Simulation summary

| formula | symmetry | system | method | remark | unpaired-electron count n_unp at a net charge of 0 | unpaired-electron count n_unp at a net charge of -1 |
|---|---|---|---|---|---|---|
| Al4GeO8 | C2/m | Ga on Ge's site | r2SCAN with HSE06 band edges | further charges may be stable | 1 | 0.00 |